According to r²SCAN, LaPdCuAl₂ (P4/nmm, no. 129) has a Drude plasma energy ħΩ_p of 4.32 eV, a vF,rms of 4.53 ×10⁵ m/s, a ρλ of 12.7 ×10⁻¹⁶ Ω m², a minimum plasma frequency of 2.91 eV, a plasma frequency along the direction where it is highest of 4.87 eV and a ρ × λ (best axis) of 9.97 ×10⁻¹⁶ Ω m².
According to r2SCAN with HSE06 band edges, a Sc interstitial in delafossite AgScO₂ (R3̄m, no. 166) has a ZPL energy for hole capture by the +2 charge state of 2.15 eV, a Franck–Condon relaxation energy on hole trapping by the +2 charge state of 0.56 eV, a mean phonon energy ħω for hole capture at q = +2 of 45 meV, a Huang–Rhys factor S (lower bound, hole capture, q = +2) of 12.6, a classical barrier for nonradiative hole capture in charge state +2 of 1.11 eV and an emission maximum assuming radiative hole capture by a center of charge +2 of 1.58 eV.
At the r²SCAN level, ZrMn2Ga5 (I4/mmm) shows an imaginary part of the dielectric constant due to interband transitions at 3 eV of 19 and an imaginary part of the dielectric constant due to interband transitions at 5 eV of 12.
According to r²SCAN, NdCrOS2 (C2/m) (remark: 4f levels left out) has an energy above the convex hull of 0.0 meV per atom, a crystallographic density Dx of 5.44 g/cm^3 and a total magnetic moment μ_tot excluding 4f electrons of 3 μB per formula unit.
According to r²SCAN, CoAlSi (Aea2, no. 41) has a crystallographic density Dx of 4.81 g/cm^3, a decomposition energy (negative if stable) of 49 meV per atom, a cohesive energy of 4.70 eV per atom and a N(EF) of 0.01 per eV per atom.
According to r2SCAN+DMFT at 600 K with U = 4 eV and J = 0.53 eV, paramagnetic, orthorhombic perovskite SrTcO₃ (Pnma, no. 62) (u: 4.0, j: 0.53, double counting: following, bands: r2scan, kelvin: 600) has a largest persistent on-site moment along one axis in the paramagnetic DMFT solution of 2.34 μ_B and a highest DMFT-calculated instantaneous local moment along the quantization axis of 2.63 μ_B.
According to HSE, CrInO4 (P-3m1) has an average volume per atom of 17 Å^3/atom.
According to r²SCAN, Ac2MgGeO6 (P4/mmm) has an ab-plane hole mass of 0.80 m0 and a mh* along c of 3.2 m0.
According to r2SCAN with HSE06 band edges, an O interstitial in Cu₂WO₄ (P1̄, no. 2) (remark: further charges may be stable) has a no. of unpaired electrons for defect charge -1 of 1 and a no. of unpaired electrons for defect charge -2 of 0.00.
According to r²SCAN, CoRu (Pmma, no. 51) (T = 600 K) has a percentage ratio of third-order to harmonic forces under classical thermal sampling of 20, a percentage of the inverse lifetime of heat-carrying phonons due to four-phonon collisions of 20 and a coherences' conductivity κC as a percentage of total lattice thermal conductivity of 2.
According to r²SCAN, a Nb₃Rh contact on Si(110) has a specific interface energy γi of -0.12 J/m2.
At the r2SCAN with spin–orbit coupling level, n-type carriers in lithium monouranate (Li₂UO₄) (Pnma, no. 62) (remark: The undoped crystal's own electrons and holes change the coefficient by 10 μV/K or more up to 10¹⁸ per cm³ at 900 K, and the second set's often at heavier doping and lower temperature too. Those values hang on the gap, and on giving electrons and holes the same relaxation time. r2SCAN usually makes a gap too narrow; The electrons are so heavy that they may hop rather than move in bands, which the calculation assumes) shows a 600 K Seebeck coefficient when doped to 1e+18 carriers per cubic centimeter of -849 μV/K, a 600 K Seebeck coefficient when doped to 1e+19 carriers per cubic centimeter of -651 μV/K, a 600 K Seebeck coefficient when doped to 1e+20 carriers per cubic centimeter of -452 μV/K and a 600 K Seebeck coefficient when doped to 1e+21 carriers per cubic centimeter of -251 μV/K.